Computed values

Within DFT (r2SCAN), alpha-divanadium carbide (V2C) is found to have a vibrational entropy at 50 K of 1.2 J/(mol K), a vibrational entropy at 100 K of 8.4 J/(mol K), a vibrational entropy at 200 K of 30.0 J/(mol K), a vibrational entropy at 298 K of 49.5 J/(mol K), a vibrational entropy at 600 K of 93.3 J/(mol K) and a vibrational entropy at 1000 K of 129.3 J/(mol K). Measurements on V2C (phase not stated) find a standard entropy of 59.83 J/(mol K) (298 K).
Within DFT (r2SCAN), pyrochlore gadolinium hafnate (Gd2Hf2O7) is found to have a vibrational entropy at 50 K of 29 J/(mol K), a vibrational entropy at 100 K of 82 J/(mol K), a vibrational entropy at 200 K of 183 J/(mol K), a vibrational entropy at 298 K of 263 J/(mol K), a vibrational entropy at 600 K of 431 J/(mol K) and a vibrational entropy at 1000 K of 565 J/(mol K).
Within DFT (r2SCAN), orthorhombic KTb<sub>2</sub>CuS<sub>4</sub> (Cmcm) is found to have a vibrational entropy at 50 K of 29.6 J/(mol K), a vibrational entropy at 100 K of 92.0 J/(mol K), a vibrational entropy at 200 K of 196.0 J/(mol K), a vibrational entropy at 298 K of 268.0 J/(mol K), a vibrational entropy at 600 K of 401.6 J/(mol K) and a vibrational entropy at 1000 K of 502.4 J/(mol K).
orthorhombic Ag<sub>2</sub>GeS<sub>3</sub> (Imm2) was studied in DFT (r2SCAN), where its vibrational entropy at 50 K equals 52.2 J/(mol K), its vibrational entropy at 100 K equals 102.6 J/(mol K), its vibrational entropy at 200 K equals 178.8 J/(mol K), its vibrational entropy at 298 K equals 232.2 J/(mol K), its vibrational entropy at 600 K equals 331.8 J/(mol K) and its vibrational entropy at 1000 K equals 407.4 J/(mol K). In experiments on Ag2GeS3 (Cmc21), the standard entropy is 239.1 J/(mol K) (298 K, EMF).
rhombohedral Ag<sub>3</sub>VSeS<sub>3</sub> (R3m) was studied in r2SCAN+rVV10, where its vibrational entropy at 50 K equals 60.0 J/(mol K), its vibrational entropy at 100 K equals 124.0 J/(mol K), its vibrational entropy at 200 K equals 223.2 J/(mol K), its vibrational entropy at 298 K equals 292.8 J/(mol K), its vibrational entropy at 600 K equals 425.6 J/(mol K) and its vibrational entropy at 1000 K equals 526.4 J/(mol K).
Within DFT (r2SCAN), MoAl3 (C2/m) is found to have a vibrational entropy at 50 K of 2.4 J/(mol K), a vibrational entropy at 100 K of 16.4 J/(mol K), a vibrational entropy at 200 K of 54.4 J/(mol K), a vibrational entropy at 298 K of 86.4 J/(mol K), a vibrational entropy at 600 K of 150.8 J/(mol K) and a vibrational entropy at 1000 K of 200.4 J/(mol K).
triclinic Y<sub>3</sub>BiO<sub>7</sub> (P-1) was studied in DFT (r2SCAN), where its vibrational entropy at 50 K equals 14 J/(mol K), its vibrational entropy at 100 K equals 57 J/(mol K), its vibrational entropy at 200 K equals 152 J/(mol K), its vibrational entropy at 298 K equals 232 J/(mol K), its vibrational entropy at 600 K equals 402 J/(mol K) and its vibrational entropy at 1000 K equals 536 J/(mol K).
Within DFT (r2SCAN), orthorhombic AgZnPS<sub>4</sub> (Pna2<sub>1</sub>) is found to have a vibrational entropy at 50 K of 29.4 J/(mol K), a vibrational entropy at 100 K of 75.6 J/(mol K), a vibrational entropy at 200 K of 153.3 J/(mol K), a vibrational entropy at 298 K of 210.7 J/(mol K), a vibrational entropy at 600 K of 324.1 J/(mol K) and a vibrational entropy at 1000 K of 410.9 J/(mol K).
Within r2SCAN+rVV10, tetragonal Tl<sub>2</sub>PdCl<sub>4</sub> (P4/mmm) is found to have a vibrational entropy at 50 K of 72.8 J/(mol K), a vibrational entropy at 100 K of 147.0 J/(mol K), a vibrational entropy at 200 K of 247.1 J/(mol K), a vibrational entropy at 298 K of 311.5 J/(mol K), a vibrational entropy at 600 K of 430.5 J/(mol K) and a vibrational entropy at 1000 K of 519.4 J/(mol K).
chalcopyrite silver aluminum selenide (AgAlSe2) was studied in DFT (r2SCAN), where its vibrational entropy at 50 K equals 28.4 J/(mol K), its vibrational entropy at 100 K equals 63.6 J/(mol K), its vibrational entropy at 200 K equals 116.0 J/(mol K), its vibrational entropy at 298 K equals 151.6 J/(mol K), its vibrational entropy at 600 K equals 218.4 J/(mol K) and its vibrational entropy at 1000 K equals 268.8 J/(mol K).
Within DFT (r2SCAN), tetragonal KLaTiO<sub>4</sub> (P4/nmm) is found to have a vibrational entropy at 50 K of 11.2 J/(mol K), a vibrational entropy at 100 K of 43.4 J/(mol K), a vibrational entropy at 200 K of 108.5 J/(mol K), a vibrational entropy at 298 K of 160.3 J/(mol K), a vibrational entropy at 600 K of 268.8 J/(mol K) and a vibrational entropy at 1000 K of 354.2 J/(mol K).
tetragonal copper indium diselenide (CuInSe2) (I-42m) was studied in r2SCAN+rVV10, where its vibrational entropy at 50 K equals 32.4 J/(mol K), its vibrational entropy at 100 K equals 72.0 J/(mol K), its vibrational entropy at 200 K equals 128.8 J/(mol K), its vibrational entropy at 298 K equals 165.6 J/(mol K), its vibrational entropy at 600 K equals 233.6 J/(mol K) and its vibrational entropy at 1000 K equals 284.4 J/(mol K). When CuInSe2 (I-42d) is measured, the standard entropy is 163 J/(mol K) (298 K, EMF).
orthorhombic CBTSe (BaCu2SnSe4) (Ama2) was studied in r2SCAN+rVV10, where its vibrational entropy at 50 K equals 52.8 J/(mol K), its vibrational entropy at 100 K equals 135.2 J/(mol K), its vibrational entropy at 200 K equals 252.8 J/(mol K), its vibrational entropy at 298 K equals 328.0 J/(mol K), its vibrational entropy at 600 K equals 464.8 J/(mol K) and its vibrational entropy at 1000 K equals 566.4 J/(mol K).
monoclinic Ag<sub>2</sub>Mn<sub>3</sub>S<sub>6</sub> (C2/m) was studied in DFT (r2SCAN), where its vibrational entropy at 50 K equals 50 J/(mol K), its vibrational entropy at 100 K equals 129 J/(mol K), its vibrational entropy at 200 K equals 266 J/(mol K), its vibrational entropy at 298 K equals 364 J/(mol K), its vibrational entropy at 600 K equals 548 J/(mol K) and its vibrational entropy at 1000 K equals 686 J/(mol K).
Within r2SCAN+rVV10, hexagonal Ga<sub>4</sub>TeSe<sub>3</sub> (P6<sub>3</sub>mc) is found to have a vibrational entropy at 50 K of 44.0 J/(mol K), a vibrational entropy at 100 K of 113.6 J/(mol K), a vibrational entropy at 200 K of 223.2 J/(mol K), a vibrational entropy at 298 K of 296.0 J/(mol K), a vibrational entropy at 600 K of 432.0 J/(mol K) and a vibrational entropy at 1000 K of 532.8 J/(mol K).
trigonal SrMnTeO<sub>6</sub> (P312) was studied in r2SCAN+U, where its vibrational entropy at 50 K equals 10.8 J/(mol K), its vibrational entropy at 100 K equals 40.5 J/(mol K), its vibrational entropy at 200 K equals 103.5 J/(mol K), its vibrational entropy at 298 K equals 161.1 J/(mol K), its vibrational entropy at 600 K equals 291.6 J/(mol K) and its vibrational entropy at 1000 K equals 399.6 J/(mol K).
orthorhombic BaB<sub>2</sub>S<sub>6</sub> (Cmce) was studied in DFT (r2SCAN), where its vibrational entropy at 50 K equals 28.8 J/(mol K), its vibrational entropy at 100 K equals 75.6 J/(mol K), its vibrational entropy at 200 K equals 158.4 J/(mol K), its vibrational entropy at 298 K equals 223.2 J/(mol K), its vibrational entropy at 600 K equals 360.0 J/(mol K) and its vibrational entropy at 1000 K equals 469.8 J/(mol K).
Within DFT (r2SCAN), tetragonal RuSn<sub>2</sub> (I4/mcm) is found to have a vibrational entropy at 50 K of 14.7 J/(mol K), a vibrational entropy at 100 K of 45.6 J/(mol K), a vibrational entropy at 200 K of 90.0 J/(mol K), a vibrational entropy at 298 K of 118.2 J/(mol K), a vibrational entropy at 600 K of 169.8 J/(mol K) and a vibrational entropy at 1000 K of 207.6 J/(mol K).
Within r2SCAN+rVV10, Cs2AgNbSe4 (Fddd) is found to have a vibrational entropy at 50 K of 85.6 J/(mol K), a vibrational entropy at 100 K of 176.8 J/(mol K), a vibrational entropy at 200 K of 295.2 J/(mol K), a vibrational entropy at 298 K of 369.6 J/(mol K), a vibrational entropy at 600 K of 506.4 J/(mol K) and a vibrational entropy at 1000 K of 608.0 J/(mol K).
orthorhombic Mn<sub>2</sub>GaAl (Pmmm) was studied in DFT (r2SCAN), where its vibrational entropy at 50 K equals 5.6 J/(mol K), its vibrational entropy at 100 K equals 28.4 J/(mol K), its vibrational entropy at 200 K equals 76.0 J/(mol K), its vibrational entropy at 298 K equals 110.8 J/(mol K), its vibrational entropy at 600 K equals 177.6 J/(mol K) and its vibrational entropy at 1000 K equals 227.6 J/(mol K).
tetragonal hafnium monosulfide (HfS) (I4<sub>1</sub>md) was studied in DFT (r2SCAN), where its vibrational entropy at 50 K equals 3.6 J/(mol K), its vibrational entropy at 100 K equals 14.8 J/(mol K), its vibrational entropy at 200 K equals 37.0 J/(mol K), its vibrational entropy at 298 K equals 53.8 J/(mol K), its vibrational entropy at 600 K equals 86.4 J/(mol K) and its vibrational entropy at 1000 K equals 111.4 J/(mol K).
Within DFT (r2SCAN), YSi3 (I4/mmm) is found to have a vibrational entropy at 50 K of 6.4 J/(mol K), a vibrational entropy at 100 K of 28.8 J/(mol K), a vibrational entropy at 200 K of 74.4 J/(mol K), a vibrational entropy at 298 K of 108.4 J/(mol K), a vibrational entropy at 600 K of 174.4 J/(mol K) and a vibrational entropy at 1000 K of 224.8 J/(mol K).
Within r2SCAN+rVV10, PbBrCl (Pnma) is found to have a vibrational entropy at 50 K of 31.5 J/(mol K), a vibrational entropy at 100 K of 67.8 J/(mol K), a vibrational entropy at 200 K of 114.0 J/(mol K), a vibrational entropy at 298 K of 142.8 J/(mol K), a vibrational entropy at 600 K of 194.4 J/(mol K) and a vibrational entropy at 1000 K of 232.5 J/(mol K).
tetragonal Pb<sub>2</sub>InI<sub>5</sub> (I4/mcm) was studied in r2SCAN+rVV10, where its vibrational entropy at 50 K equals 156.8 J/(mol K), its vibrational entropy at 100 K equals 276.8 J/(mol K), its vibrational entropy at 200 K equals 409.6 J/(mol K), its vibrational entropy at 298 K equals 488.0 J/(mol K), its vibrational entropy at 600 K equals 627.2 J/(mol K) and its vibrational entropy at 1000 K equals 728.8 J/(mol K).
Within r2SCAN+rVV10, monoclinic BaAg<sub>2</sub>SnSe<sub>2</sub>S<sub>2</sub> (C2) is found to have a vibrational entropy at 50 K of 68.0 J/(mol K), a vibrational entropy at 100 K of 150.4 J/(mol K), a vibrational entropy at 200 K of 264.8 J/(mol K), a vibrational entropy at 298 K of 338.4 J/(mol K), a vibrational entropy at 600 K of 474.4 J/(mol K) and a vibrational entropy at 1000 K of 575.2 J/(mol K).
La2Mo3O12 (C2/c) was studied in DFT (r2SCAN), where its vibrational entropy at 50 K equals 39 J/(mol K), its vibrational entropy at 100 K equals 119 J/(mol K), its vibrational entropy at 200 K equals 267 J/(mol K), its vibrational entropy at 298 K equals 384 J/(mol K), its vibrational entropy at 600 K equals 634 J/(mol K) and its vibrational entropy at 1000 K equals 838 J/(mol K). As measured, it has a standard entropy of 390 J/(mol K) (monoclinic).
Within DFT (r2SCAN), LiUNbO6 (P21/c) is found to have a vibrational entropy at 50 K of 12.6 J/(mol K), a vibrational entropy at 100 K of 46.8 J/(mol K), a vibrational entropy at 200 K of 121.5 J/(mol K), a vibrational entropy at 298 K of 184.5 J/(mol K), a vibrational entropy at 600 K of 319.5 J/(mol K) and a vibrational entropy at 1000 K of 428.4 J/(mol K).
chalcopyrite BeSnAs<sub>2</sub> was studied in DFT (r2SCAN), where its vibrational entropy at 50 K equals 12.4 J/(mol K), its vibrational entropy at 100 K equals 38.0 J/(mol K), its vibrational entropy at 200 K equals 82.4 J/(mol K), its vibrational entropy at 298 K equals 115.2 J/(mol K), its vibrational entropy at 600 K equals 180.0 J/(mol K) and its vibrational entropy at 1000 K equals 229.6 J/(mol K).
cubic CsSn (P-43n) was studied in DFT (r2SCAN), where its vibrational entropy at 50 K equals 34.4 J/(mol K), its vibrational entropy at 100 K equals 63.0 J/(mol K), its vibrational entropy at 200 K equals 95.6 J/(mol K), its vibrational entropy at 298 K equals 115.2 J/(mol K), its vibrational entropy at 600 K equals 149.8 J/(mol K) and its vibrational entropy at 1000 K equals 175.2 J/(mol K).
TlTbSe2 (R-3m) was studied in r2SCAN+rVV10, where its vibrational entropy at 50 K equals 38.4 J/(mol K), its vibrational entropy at 100 K equals 86.0 J/(mol K), its vibrational entropy at 200 K equals 148.0 J/(mol K), its vibrational entropy at 298 K equals 186.4 J/(mol K), its vibrational entropy at 600 K equals 255.2 J/(mol K) and its vibrational entropy at 1000 K equals 306.0 J/(mol K).
Within DFT (r2SCAN), orthorhombic Zr<sub>6</sub>O<sub>11</sub> (Pmm2) is found to have a vibrational entropy at 50 K of 22 J/(mol K), a vibrational entropy at 100 K of 83 J/(mol K), a vibrational entropy at 200 K of 218 J/(mol K), a vibrational entropy at 298 K of 335 J/(mol K), a vibrational entropy at 600 K of 590 J/(mol K) and a vibrational entropy at 1000 K of 796 J/(mol K).
fluorite-type CoSi2 (Fm-3m) was studied in DFT (r2SCAN), where its vibrational entropy at 50 K equals 1.8 J/(mol K), its vibrational entropy at 100 K equals 10.5 J/(mol K), its vibrational entropy at 200 K equals 36.9 J/(mol K), its vibrational entropy at 298 K equals 60.0 J/(mol K), its vibrational entropy at 600 K equals 107.7 J/(mol K) and its vibrational entropy at 1000 K equals 144.9 J/(mol K). Experimentally, it has a standard entropy of 15.3 cal/(mol K) (CaF2 type, 298 K).